Calculated properties

amorphous Co63Fe26B11 (at.%) / r²SCAN (remark: a learned potential made the glass) / material density: 8.259 g/cm³ / mean coordination number: 12.32 / mean nearest-neighbour bond distance: 2.473 Å / formation energy: 0.048 eV atom⁻¹
MgNi3Ge2 (#194) / r²SCAN / volume per atom: 13.1 A^3/atom